DFT results

crystal  symmetry  system  functional  lattice thermal conductivity within one 100 nm grain (a) [W/(m K)]  lattice thermal conductivity within one 100 nm grain (b) [W/(m K)]  lattice thermal conductivity within one 100 nm grain (c) [W/(m K)]
calcium copper arsenide CaCuAs  #194  calculated at 600 K  r2SCAN  2.5  2.5  1.2